DFT results

| formula | space group | system | functional | remark | Seebeck coefficient S at T = 600 K and doping concentration 1e+18 cm⁻³ [μV K⁻¹] | Seebeck coefficient S at T = 600 K and doping concentration 1e+19 cm⁻³ [μV K⁻¹] | Seebeck coefficient S at T = 600 K and doping concentration 1e+20 cm⁻³ [μV K⁻¹] | Seebeck coefficient S at T = 600 K and doping concentration 1e+21 cm⁻³ [μV K⁻¹] |
|---|---|---|---|---|---|---|---|---|
| 1T-ZrTe2 | P-3m1 | holes | r²SCAN+SOC | The undoped crystal's own electrons and holes change the coefficient by 10 μV/K or more up to 10²⁰ per cm³ at 300 K, up to 10²¹ at 600 K and up to 10²¹ at 900 K, and the second set's often at heavier doping and lower temperature too. Those values, of which some even have their sign reversed, hang on the overlap, and on giving electrons and holes the same relaxation time. r2SCAN can close a real gap. HSE06 gives these bands no gap | -29 | -29 | -27 | 13 |
| KNaThF<sub>6</sub> | #147 | electrons as charge carriers | r²SCAN+SOC | The electrons are so heavy that they may hop rather than move in bands, which the calculation assumes | -822 | -623 | -425 | -226 |